Co1 Mn2 Rh9 [P4/mmm] by DFT-r2SCAN => unit cell volume 162.6 Å³, number of atoms in the cell 12, volume per atom 13.55 Å³
C15b ZrNi$_5$ by DFT-r2SCAN => unit cell volume 293.8 Å³, number of atoms in the cell 24
rutile vanadium dioxide [P4$_2$/mnm] by DFT-PBE => unit cell volume 59.72 Å³, number of atoms in the cell 6
RbAgNa2SeS [Imm2] by DFT-PBEsol => unit cell volume (24 atoms) 608.8 Å³
Sc2SeTe [R3m] by PET-OMat-S (machine-learned potential) => unit cell volume (hexagonal axes, 12 atoms) 280.3 Å³
Bi2 C43 O9 [R3] by r2SCAN+rVV10 => unit cell volume (hexagonal axes, Z = 3) 1565 Å³
La3Pd2O7 [I4/mmm] by DFT-r2SCAN => unit cell volume 331.4 Å³, number of formula units Z 2, volume per atom 13.81 Å³
Br4 Cl1 Ge2 I1 K2 [Pm] by DFT-PBEsol => unit cell volume 332.2 Å³, number of formula units Z 1
SnGe3 [P3m1] by DFT-r2SCAN => unit cell volume 206.4 Å³, number of formula units Z 2, volume per atom 25.80 Å³
In4 Se8 Sn1 [I$\bar{4}$] by r2SCAN+rVV10 => unit cell volume (26 atoms) 762.6 Å³, volume per atom 29.33 Å³
Cd4 Se1 Te3 [Cm] by PW91 => unit cell volume 553.5 Å³, number of atoms in the cell 16
Al1 Se2 Tl1 [I4/mcm] by DFT-PBEsol => unit cell volume (Z = 4) 404.1 Å³, volume per atom 25.25 Å³
Co1 Mn1 Ni2 Pt2 [P2] by DFT-PBEsol => unit cell volume (Z = 1) 73.78 Å³, volume per atom 12.30 Å³
B1 Si2 V1 [R3m] by PET-OMat-S (machine-learned potential) => unit cell volume (hexagonal axes, Z = 3) 149.6 Å³, volume per atom 12.46 Å³
rock-salt PbTe [Fm-3m] by DFT-r2SCAN => unit cell volume (8 atoms) 279.3 Å³
Ti2NbPt [Ama2] by MACE-MPA-0 (machine-learned potential) => unit cell volume (Z = 4) 263.8 Å³
dicobalt boride [I4/mcm] by RPBE => unit cell volume 107.2 Å³, number of atoms in the cell 12
iridium(III) sulfide [Pbcn] by DFT-PBE => unit cell volume 320.0 Å³, number of atoms in the cell 20, volume per atom 16.00 Å³
Ga5 Ir1 Sc3 [P$\bar{6}$2m] by PET-OMat-S (machine-learned potential) => unit cell volume 160.2 Å³, number of atoms in the cell 9
Hf4 S7 Se1 [R3m] by DFT-PBE => unit cell volume (hexagonal axes) 856.7 Å³, number of formula units Z 3
Cs2Au2BrCl5 [Cmmm] by r2SCAN+rVV10 => unit cell volume 1197 Å³, number of atoms in the cell 40
antifluorite magnesium silicide by DFT-r2SCAN => unit cell volume (Z = 4) 253.3 Å³, volume per atom 21.11 Å³
Ni3 Pt1 Si4 [P2$_1$/m] by PET-OMat-S (machine-learned potential) => unit cell volume (Z = 2) 207.4 Å³, volume per atom 12.96 Å³
LuInP2O8 [I-4m2] by vdW-DF => unit cell volume 288.2 Å³, number of atoms in the cell 24